According to r²SCAN+rVV10, C₆H₈N₂O₄ (space group #14) has a minimum H–O interatomic distance of 1.03 Å, a minimum C–H interatomic distance of 1.08 Å, a minimum C–O interatomic distance of 1.22 Å and a minimum C–N interatomic distance of 1.33 Å. According to r²SCAN+U, Pr₂NiO₄ (space group #138) has a ΔHf of -2.9 eV/atom. According to HSE, C20H14F2O3 (space group P-1) has a theoretical Eg of 4.0 eV. At the r²SCAN level, YRh₄Sn (space group #216) shows a principal EFG component Vzz at the Y site of 0.00 ×10²¹ V/m², a principal EFG component Vzz at the Rh site of -1.61 ×10²¹ V/m², a Rh quadrupolar asymmetry parameter ηQ of 0.00 and a principal EFG component Vzz at the Sn site of 0.00 ×10²¹ V/m². According to r²SCAN+D3(BJ), TiSnS2Se2 (space group P-3m1) has a ρ_calc of 4.732 g/cc, a ⟨dNN⟩ of 2.566 Å, a lattice parameter a of 3.633 Å, a length of lattice vector c of 11.93 Å and an average nearest-neighbor distance at the 6-coordinate Sn site of 2.659 Å. According to rVV10, substitutional vanadium on the Zr site in zirconium trisulphide (space group #11) (1 in 8) has a theoretical largest Eg near the Fermi energy of 0.653 eV and a theoretical occupied-unoccupied gap of 0.653 eV. As measured, undoped ZrS3 (ZrSe3 type, P21/m) has an optical gap of 2.2 eV (optical absorption). At the r²SCAN level, Ca₃Pd₇P₂ (space group #65) shows an unscreened plasma frequency of 3.63 eV, an rms electron group velocity at EF of 4.08 ×10⁵ m/s, a product of electrical resistivity ρ and carrier mean free path λ of 17.1 ×10⁻¹⁶ Ω m², a lowest free-carrier plasma energy of 3.54 eV, a max. plasma freq. of 3.76 eV and a resistivity × MFP along the best axis of 15.8 ×10⁻¹⁶ Ω m². According to r²SCAN+rVV10 with HSE06 band edges, substitutional I on the Te site in InSiTe₃ (space group #162) (remark: further charges may be stable) has a charge-state transition level (+1/0) referenced to the VBM of 0.94 eV and a charge-state transition level (+1/0) under the CBM of 0.02 eV. According to r²SCAN, hcp Li (space group P63/mmc) has an ε1 at 633 nm of -12 and an imaginary relative permittivity (2nk) at 633 nm of 1.8. At the r²SCAN level, YRhPd2Ga4 (space group R-3m) shows a ΔHf of -0.7 eV/atom. At the r²SCAN level, a (210) slab of CaPtIn (space group #62) (Pt-terminated, with Ca beneath) shows a directionally averaged tensile surface stress of 1.0 N/m. At the r²SCAN level, Ni₁₅Zn₄Sn (space group #123) shows a ρλ along the worst axis of 18.8 ×10⁻¹⁶ Ω m² and a spin polarization of the current of 23 %. According to r²SCAN+U+rVV10, K₃Mn₂Br₅Cl₂ (space group #139) has an energy separation to the next valence band of the same spin of 0.00 eV. At the rev-vdW-DF2 level, As substituting for Se (next to 3 Ti) in TiMoSe2Te2 (space group P3m1) (1 in 8) shows a DOS within ~0.4 eV of EF of 0.417 states/eV per atom. At the r²SCAN level, Y2Rh5SiB2 (space group P4/mbm) shows an absorptive part ε2 of the interband dielectric function averaged from 800 to 2500 nm of 31. At the r²SCAN+rVV10 level, tetragonal CdAs₂(100) on top of triclinic In₄Sn₃O₁₂(001) shows a separation work of 1.06 J/m², a minimum distance across the interface d_min of 1.82 Å and an interface dipole potential step ΔV of -1.25 eV.